Calculated properties

| formula | symmetry | case | functional | result |
|---|---|---|---|---|
| LiCuO2 | #12 | at 300 K | r2SCAN meta-GGA | v_median of heat carriers along the axis of smallest κ 2.2 km s⁻¹; median τ of heat-carrying phonons along the direction of lowest κ 4.8 ps |
| nickeline (NiAs) | P63/mmc | +3% biaxial strain in the (10-10) plane | r2SCAN meta-GGA | DOS near EF (about ±0.2 eV) 0.513 states/eV per atom; ⟨vF⟩ 5.931 10⁵ m/s; ΔE vs. the undeformed cell 14.70 meV per atom; average in-plane stress (tensile positive) 5.645 GPa |
| AlxGa1−xAs (x = 0.5)/In0.125Al0.6875Ga0.1875As0.375P0.625 heterostructure grown on Al0.5Ga0.5As(110) | - | - | HSE06 with spin–orbit coupling | band offset CBM(In0.125Al0.6875Ga0.1875As0.375P0.625) − CBM(Al0.5Ga0.5As) -0.264 eV; band offset VBM(Al0.5Ga0.5As) − VBM(In0.125Al0.6875Ga0.1875As0.375P0.625) 0.333 eV; calculated Eg(Al0.5Ga0.5As) 1.955 eV; calculated Eg(In0.125Al0.6875Ga0.1875As0.375P0.625) 2.025 eV |
| LiCu5Br12 | #12 | - | r2SCAN+rVV10 | formation enthalpy -0.52 eV atom⁻¹ |
| InGa3Se6 | #1 | - | r2SCAN+rVV10 | formation enthalpy -0.68 eV atom⁻¹ |
| Ag2Mo2O7 | #12 | - | r2SCAN meta-GGA | electron effective mass me* at 20° from a 1.2 m_e; effective electron mass at 20° to the ab-plane normal 1.9 m_e; me*[010] 6.0 m_e |
| Hf5ZrC4 | C2/m | - | r2SCAN meta-GGA | calculated E_gap 0.00 eV |
| Li2PaTiSe4 | #10 | - | r2SCAN meta-GGA | occupied Se 4p band centre relative to EF -3.80 eV |